Simulation summary

With r2SCAN, we obtain for BaCa6O(PO4)4 [R-3m, #166] a volume of the unit cell (hexagonal axes, 84 atoms) of 1092 Å³.

Calculations on CaInAlP2 [P6_3mc, #186] with r2SCAN yield a volume of the unit cell of 229.8 Å³ and a number of atoms in the cell of 10.

Calculations on Ga3Al3NP5 [Cm] with MACE-MPA-0+D3(BJ) (machine-learned potential) yield a volume of the unit cell (Z = 2) of 444.0 Å³.

With BEEF-vdW, we obtain for L21 Ni2MgSb a volume of the unit cell of 239.2 Å³, a number of atoms in the cell of 16 and a volume per atom of 14.95 Å³.

Calculations on Ba2InBi2F [P4_2/mcm, #132] with r2SCAN+rVV10 yield a volume of the unit cell (Z = 2) of 404.5 Å³ and a volume per atom of 33.71 Å³.

With MEAM (force field), we obtain for CoPd [Pmmn] (remark: doubtful: it relaxed to a cell whose proportions differ from the given one's by over 8%) a volume of the unit cell of 52.18 Å³ and a number of formula units Z of 2.

Calculations on Ca2RhNiZn [Cm, #8] with PBEsol yield a volume of the unit cell (Z = 2) of 190.0 Å³ and a volume per atom of 19.00 Å³.

With PET-OMATPES (a learned potential that was trained on r2SCAN), at its own relaxed structure and not DFT's, we obtain for brannerite-type magnesium metavanadate a volume of the unit cell of 233.1 Å³, a number of atoms in the cell of 18 and a volume per atom of 12.95 Å³.

With SevenNet-l3i5 (machine-learned potential), we obtain for CoCuAl2 [P4/mmm, #123] (remark: doubtful: it relaxed to a cell whose proportions differ from the given one's by over 8%) a volume of the unit cell of 51.21 Å³ and a number of formula units Z of 1.

With PBEsol, we obtain for K4PtNi [R-3m, #166] a volume of the unit cell (hexagonal axes) of 632.5 Å³ and a number of formula units Z of 3.

Calculations on Ba2InO3Br [P4/nmm, #129] with PBEsol yield a volume of the unit cell of 275.1 Å³, a number of atoms in the cell of 14 and a volume per atom of 19.65 Å³.

With PBEsol, we obtain for HfVAl6 [P4/mmm, #123] a volume of the unit cell (Z = 1) of 125.3 Å³.

Calculations on LaIrInGa4 [P4/mmm, #123] with r2SCAN yield a volume of the unit cell of 142.2 Å³, a number of atoms in the cell of 7 and a volume per atom of 20.32 Å³.

Calculations on In2Mo5O10 [P-1, #2] with r2SCAN yield a volume of the unit cell (Z = 2) of 486.9 Å³.

With PET-OMAD-S (machine-learned potential), we obtain for Cs2KInBr2Cl2 [P2/m, #10] a volume of the unit cell of 302.8 Å³ and a number of atoms in the cell of 8.

With MACE-MPA-0+D3(BJ) (machine-learned potential), we obtain for ordered Sn0.5625Si0.4375 [Cm, #8] a volume of the unit cell of 877.1 Å³, a number of atoms in the cell of 32 and a volume per atom of 27.41 Å³.

With MACE-MPA-0 (machine-learned potential), we obtain for rock-salt VN [Fm-3m] a volume of the unit cell (Z = 4) of 67.40 Å³.

Calculations on B4As3P [Cm, #8] with PBEsol yield a volume of the unit cell of 208.2 Å³, a number of atoms in the cell of 16 and a volume per atom of 13.01 Å³.

Calculations on Sr5Mg [R32, #155] with PET-OMAD-S (machine-learned potential) yield a volume of the unit cell (hexagonal axes) of 828.5 Å³ and a number of formula units Z of 3.

Calculations on Pt2Al3 [P-3m1] with SevenNet-0 (machine-learned potential) yield a volume of the unit cell (5 atoms) of 81.53 Å³.

Calculations on ordered Cd0.375Mg0.625Se0.5Te0.5 [R3m, #160] with PET-OMat-S (machine-learned potential) yield a volume of the unit cell (hexagonal axes) of 1511 Å³ and a number of atoms in the cell of 48.

With AM05, we obtain for Hf2Cu2PbSiAs2 [P-4m2, #115] a volume of the unit cell of 134.9 Å³ and a number of atoms in the cell of 8.

Calculations on Ca6SiGeO2 [Imm2, #44] with PBEsol yield a volume of the unit cell of 406.4 Å³, a number of formula units Z of 2 and a volume per atom of 20.32 Å³.

Calculations on PrCu2Sn2 [P4/nmm, #129] with MACE-MPA-0 (machine-learned potential) yield a volume of the unit cell (Z = 2) of 215.5 Å³.

Calculations on ordered Hf0.5Zr0.5Br4 [P2, #3] with HSE06+D3 yield a volume of the unit cell of 346.7 Å³ and a number of atoms in the cell of 10.

With PBEsol, we obtain for Ba2GaSe4 [P2_1/c, #14] a volume of the unit cell (56 atoms) of 1661 Å³ and a volume per atom of 29.66 Å³.

With HSE06, we obtain for Gd15LuCu16O48 [R3, #146] a volume of the unit cell (hexagonal axes, 240 atoms) of 2602 Å³.

With r2SCAN, we obtain for Y2Ag [I4/mcm] a volume of the unit cell of 332.9 Å³ and a number of formula units Z of 4.

Calculations on Cs3LiPa2Se6 [C2/m] with r2SCAN+rVV10 yield a volume of the unit cell of 788.2 Å³ and a number of atoms in the cell of 24.

Calculations on NaScIn2Cl6 [R3, #146] with rev-vdW-DF2 (remark: doubtful) yield a volume of the unit cell (hexagonal axes, Z = 3) of 801.1 Å³ and a volume per atom of 26.70 Å³.

Calculations on GaSnIO6 [P312, #149] with BLYP yield a volume of the unit cell of 130.3 Å³ and a number of atoms in the cell of 9.

Calculations on W2Mo2SeS7 [P1, #1] with rVV10 yield a volume of the unit cell of 226.9 Å³, a number of formula units Z of 1 and a volume per atom of 18.91 Å³.